Computed values

compound, symmetry, method, remark, result
Sr2CdO2Br2, C2/m, r2SCAN+D3(BJ), -, unit-cell volume 319.2 Å³; number of formula units Z 2
divanadium nitride, P-3m1, r2SCAN meta-GGA, -, unit-cell volume 31.26 Å³; number of formula units Z 1; volume per atom 10.42 Å³
manganese diselenide, Pa-3, MACE-MPA-0 (machine-learned potential), not the ground state, unit-cell volume (Z = 4) 227.3 Å³; volume per atom 18.94 Å³
Lu2Y2GaN5, R-3m, optB88-vdW, doubtful: the cell isn't fully relaxed, "unit-cell volume (hexagonal axes, 30 atoms) 396.7 Å³"
CdMg3Zn2Te6, Cm, GGA-PBEsol, -, unit-cell volume 760.1 Å³; number of atoms in the cell 24
Si2O2NF, P21, optB86b-vdW, -, unit-cell volume (12 atoms) 149.5 Å³
AuCuSO, R3m, MACE-MPA-0 (machine-learned potential), -, "unit-cell volume (hexagonal axes, 12 atoms) 215.0 Å³"
SiGe3, P-4m2, GGA-PBEsol, -, unit-cell volume (4 atoms) 87.93 Å³
KSnFI2, P2_1/m, DFT-LDA, -, unit-cell volume (Z = 2) 293.7 Å³
niobium phosphide, I4_1md, WC, -, unit-cell volume 124.9 Å³; number of formula units Z 4
TiBi2, Fddd, r2SCAN meta-GGA, -, unit-cell volume 1166 Å³; number of atoms in the cell 48
LaGaGeH, P3m1, r2SCAN meta-GGA, -, unit-cell volume (Z = 1) 72.48 Å³; volume per atom 18.12 Å³
AgAuSe4, P21/m, r2SCAN+rVV10, -, unit-cell volume 279.6 Å³; number of formula units Z 2; volume per atom 23.30 Å³
skutterudite CoAs3, Im-3, r2SCAN meta-GGA, -, unit-cell volume 551.4 Å³; number of atoms in the cell 32
C14H14Cl2N2O4, P2_1, r2SCAN+rVV10, -, unit-cell volume (72 atoms) 733.7 Å³; volume per atom 10.19 Å³
TaPdHg2, P4/mmm, r2SCAN meta-GGA, -, unit-cell volume (4 atoms) 74.12 Å³; volume per atom 18.53 Å³